DFT results

Si(111)/Mo5Si3 interface, with N segregation | r²SCAN with HSE06 band edges (remark: this method failed its lab check) | n-type Schottky barrier height 0.52 eV | p-type Schottky barrier height 0.60 eV
YMg(100) [Pm-3m] contact to BaO(100) [Fm-3m], fit 2 | r²SCAN+rVV10 with HSE06 band edges (remark: this method failed a lab check: a barrier's change between two metals on one substrate) | n-type Schottky barrier height -0.0270 eV | p-type Schottky barrier height 3.25 eV
Pd2B on β-Ga2O3(010) | r²SCAN with HSE06 band edges (remark: this method failed its lab check) | n-type Schottky barrier height 0.85 eV | p-type Schottky barrier height 3.34 eV
a-Hf0.8Mg0.2O1.1N0.47–4H-SiC interface | r²SCAN with hybrid band edges (remark: a learned potential made the glass; this method failed a lab check: barrier for electrons) | conduction band offset (CBO, Hf0.8Mg0.2O1.1N0.47 relative to 4H-SiC) 0.285 eV
GaSb(001)/Ti interface | r²SCAN with HSE06 band edges (remark: this method failed a lab check: a barrier's change between two contacts on one III–V crystal; this method failed a lab check: a barrier's change between two nitrides or other such compounds on Si or Ge) | n-type Schottky barrier height 0.34 eV | p-type Schottky barrier height 0.19 eV
LaPt2 on GaN(000-1) | r²SCAN with HSE06 band edges (remark: this method failed its lab check) | n-type Schottky barrier height 2.14 eV | p-type Schottky barrier height 1.01 eV
CoSi on H-terminated diamond(111) | r²SCAN with HSE06 band edges (remark: this method failed its lab check) | n-type Schottky barrier height 4.82 eV | p-type Schottky barrier height 0.48 eV
YSi2(11-20) [P6/mmm] contact to Cu3AsS4(010) [Pmn21] | r²SCAN+rVV10 with HSE06 band edges (remark: this method failed a lab check: a barrier's change between two metals on one substrate) | n-type Schottky barrier height 0.50 eV | p-type Schottky barrier height 0.47 eV
monolayer α-In2Se3 (octahedral In down) on Ti(11-20) | r²SCAN+rVV10 with HSE06 band edges (remark: the sheet didn't stay whole; this method failed a lab check: a barrier's change between two contacts, against spectra) | n-type Schottky barrier height -0.150 eV | p-type Schottky barrier height 1.69 eV
CaF2(111) covered by Co(0001) | r²SCAN+rVV10 with HSE06 band edges | n-type Schottky barrier height 3.74 eV
SiGe(001)/ScIr interface | r²SCAN with HSE06 band edges (remark: this method failed its lab check) | n-type Schottky barrier height 0.41 eV | p-type Schottky barrier height 0.62 eV
Ge(001)/LaPd3 interface | r²SCAN with HSE06 band edges (remark: this method failed its lab check) | n-type Schottky barrier height 0.43 eV | p-type Schottky barrier height 0.22 eV
ZrC on α-Ga2O3(0001) | r²SCAN with HSE06 band edges (remark: this method failed its lab check) | n-type Schottky barrier height -0.25 eV | p-type Schottky barrier height 4.88 eV
H interstitial at the NiSi2/Si interface with NiSi2(001) ∥ Si(001), 1.69×10¹⁴ per cm² | HSE (remark: another sort of site lies lower; an idealized interface; the same calculation in r2SCAN failed its lab check) | electron barrier height 0.25 eV | ΦBp 0.90 eV
a-Si2Ta2O9–GaN interface | r²SCAN with hybrid band edges (remark: a learned potential made the glass; this method failed a lab check: barrier for electrons) | conduction band offset (CBO, Si2Ta2O9 relative to GaN) 1.868 eV
amorphous Zr0.8La0.2O1.38N0.35 on GaN | r²SCAN with hybrid band edges (remark: a learned potential made the glass; this method failed a lab check: barrier for electrons) | conduction band offset (CBO, Zr0.8La0.2O1.38N0.35 relative to GaN) 1.048 eV
CrO2(110) [P42/mnm] contact to InN(11-20) [P63mc] | r²SCAN+rVV10 with HSE06 band edges (remark: this method failed a lab check: a barrier's change between two metals on one substrate) | n-type Schottky barrier height -0.12 eV | p-type Schottky barrier height 0.80 eV
Pm-3m NdZn(100) on Fm-3m MgO(100) | r²SCAN+rVV10 with HSE06 band edges (remark: this method failed a lab check: a barrier's change between two metals on one substrate; 4f levels left out) | n-type Schottky barrier height 2.87 eV | p-type Schottky barrier height 3.83 eV
CdS(10-10)/IrSi interface | r²SCAN with HSE06 band edges (remark: this method failed a lab check: a barrier's change between two contacts on one III–V crystal; this method failed a lab check: a barrier's change between two nitrides or other such compounds on Si or Ge) | n-type Schottky barrier height 0.46 eV | p-type Schottky barrier height 1.70 eV
Si(111)/AuSb2 interface | r²SCAN with HSE06 band edges (remark: this method failed its lab check) | n-type Schottky barrier height 0.62 eV
ZrRu(110) [Pm-3m] contact to BaSrTi2O6(100) [I4mm] [perovskite (110)] | r²SCAN+rVV10 with HSE06 band edges (remark: this method failed a lab check: a barrier's change between two metals on one substrate) | n-type Schottky barrier height 0.10 eV | p-type Schottky barrier height 3.21 eV
TaS2(0001) [P63/mmc] contact to Si3Ge(110) [P-4m2] [diamond structure (100)] | r²SCAN+rVV10 with HSE06 band edges (remark: this method failed a lab check: a barrier's change between two metals on one substrate) | n-type Schottky barrier height 0.13 eV | p-type Schottky barrier height 0.69 eV
Bi substituting for Si at the NiSi(212)/Si(001) interface, 1.69×10¹⁴ per cm² | r²SCAN (remark: a lone dopant may differ; an idealized interface; this method failed its lab check) | electron barrier height 0.39 eV | ΦBp 0.39 eV
In(101) [I4/mmm] contact to CaZn2P2(0001) [P-3m1] | r²SCAN+rVV10 with HSE06 band edges (remark: this method failed a lab check: a barrier's change between two metals on one substrate) | n-type Schottky barrier height 1.18 eV | p-type Schottky barrier height 0.32 eV
Ag(110) [Fm-3m] contact to Cu3AsS4(010) [Pmn21] | r²SCAN+rVV10 with HSE06 band edges (remark: this method failed a lab check: a barrier's change between two metals on one substrate) | n-type Schottky barrier height 0.444 eV | p-type Schottky barrier height 0.525 eV
SrTl(100) [Pm-3m] contact to Sc2Si2O7(110) [C2/m] | r²SCAN+rVV10 with HSE06 band edges (remark: this method failed a lab check: a barrier's change between two metals on one substrate) | n-type Schottky barrier height 0.649 eV | p-type Schottky barrier height 5.74 eV
1L-SnSe in contact with CoSi2(111) | r²SCAN+rVV10 with HSE06 band edges (remark: the sheet didn't stay whole; this method failed a lab check: a barrier's change between two contacts, against spectra) | n-type Schottky barrier height 1.008 eV | p-type Schottky barrier height 0.537 eV
Nb5Te4 on SiGe(001) | r²SCAN with HSE06 band edges (remark: this method failed its lab check) | n-type Schottky barrier height 0.60 eV | p-type Schottky barrier height 0.44 eV
baddeleyite-type ZrO2(−111) covered by CuZn(110) | r²SCAN+rVV10 with HSE06 band edges | n-type Schottky barrier height 1.55 eV
Co2Al9(001) [P21/c] contact to SiS2(010) [Ibam] | r²SCAN+rVV10 with HSE06 band edges (remark: this method failed a lab check: a barrier's change between two metals on one substrate) | n-type Schottky barrier height 0.77 eV | p-type Schottky barrier height 3.10 eV
Pb(111) on Sr-ended SrHfO3(101) (orthorhombic perovskite structure) | r²SCAN+rVV10 with HSE06 band edges | n-type Schottky barrier height 2.92 eV
Te in place of Si at the interface of TiSi(010) on Si(110), 1.59×10¹⁴ per cm² | HSE (remark: an idealized interface; the same calculation in r2SCAN failed its lab check) | electron barrier height 0.28 eV | ΦBp 0.87 eV